We ran r2SCAN+U and HSE06 on YMnTeO6 (C2/c) and found that its static dielectric constant is 14.
When SrTiN2 (P4/nmm) is calculated with DFT-r2SCAN, the static dielectric constant is 25.
We ran DFT-r2SCAN on BaSr2TiO5 (Immm) and found that its static dielectric constant is 48.
We ran r2SCAN+U and HSE06 on Co2O(PO4) (C2/c) and found that its static dielectric constant is 15.
As measured, Bi4V2O11 (phase not stated) has a static permittivity of 63 (made by combustion synthesis). When Bi4V2O11 (Cm) is calculated with DFT-r2SCAN, the static dielectric constant is 35.
When CdFe2O4 spinel ferrite is calculated with r2SCAN+U and HSE06, the static dielectric constant is 16.
We ran r2SCAN and r2SCAN+rVV10 on W2MoTe6 (P-6m2) and found that its static dielectric constant is 15.
We ran DFT-PBEsol on CdZn4Te4S (I-4) (remark: doubtful) and found that its static dielectric constant is 12.
In experiments on unstrained TiO2 (rutile, P42/mnm), the static permittivity is 173 (single crystal, along the principal crystal axis). When TiO2 (Pna21) (+2% uniaxial strain along [010]) is calculated with DFT-r2SCAN, the static dielectric constant is 7.
We ran DFT-r2SCAN on Sn3PS4F3 (R3) and found that its static dielectric constant is 13.
When GaAl3Sb2As2 (Pmm2) is calculated with DFT-r2SCAN (remark: doubtful), the static dielectric constant is 12.
When Bi2O2(SeO4) (Ccce) is calculated with DFT-r2SCAN, the static dielectric constant is 47.
When BeAl2Te3Se (P1) (under uniaxial strain of +1.5% in the [100] direction) is calculated with DFT-PBEsol, the static dielectric constant is 10.
When Ag3FeV2O8 (C2/c) is calculated with r2SCAN+U and HSE06, the static dielectric constant is 15.
When T2-MgAl2C2 (P-3m1) is calculated with r2SCANh, the static dielectric constant is 20.
We ran DFT-PBEsol on NaLiIn2Se4 (I-4) (lattice fixed to that of NaLiGa2Se4) and found that its static dielectric constant is 9.